First-principles data

Compound; Symmetry; Theory; Reflectivity (450 nm) [%]; Reflectivity (550 nm) [%]; Reflectivity (633 nm) [%]; Reflectivity (650 nm) [%]
LaIn4; Imma; r²SCAN; 65; 70; 72; 72
Ca3Ag7Al2; R-3m; r²SCAN; 72; 77; 77; 76
CaAg2Ga; Pnma; r²SCAN; 64; 62; 61; 61
antiperovskite Mn3PdN; -; r²SCAN; 41; 47; 46; 46
La2AlSi2; P4/mbm; r²SCAN; 53; 57; 55; 55
Ba2PdCu; P21/m; r²SCAN; 42; 43; 45; 46
La4Mg3In; R-3m; r²SCAN; 59; 58; 58; 59
La2Cu2Ga; Immm; r²SCAN; 56; 63; 62; 61